Simulation summary

## RbKAuBi (space group Pnma, No. 62)
r2SCAN+rVV10 results
unit cell volume (16 atoms): 580.0 Å³

## Cr$_4$GeC$_2$As (space group P$\bar{6}$m2, No. 187)
r2SCAN results
unit cell volume (8 atoms): 94.90 Å³